DFT results

tetragonal Cu$_2$Pt$_5$W [I4/mmm, no. 139] by DFT (r2SCAN) -> absorptive part of the interband relative permittivity at 3 eV 23, absorptive part of the interband relative permittivity at 5 eV 6.3